First-principles data

PbSiGe$_2$ (space group P3m1)
functional: PET-MAD-S 1.6 (machine-learned potential)
unit cell volume (4 atoms): 105.5 Å³

LaOBiSe$_2$ (space group P4/nmm)
functional: SevenNet-l3i5+D3(BJ) (machine-learned potential)
unit cell volume (10 atoms): 244.9 Å³

Cr3O4 (space group I41/amd)
functional: r²SCAN+U
unit cell volume: 291.2 Å³
number of atoms in the cell: 28

RuCu$_4$Al$_3$ (space group P3m1)
functional: MACE-MPA-0 (machine-learned potential)
unit cell volume: 108.2 Å³
number of formula units Z: 1